When the (110) facet of NbO (niobium monoxide) in Pm3̄m, #221 is calculated with learned potential, on a structure that it relaxed and DFT didn't, the adsorption energy of N by a learned potential, on a structure that it relaxed and DFT didn't is -1.80 eV.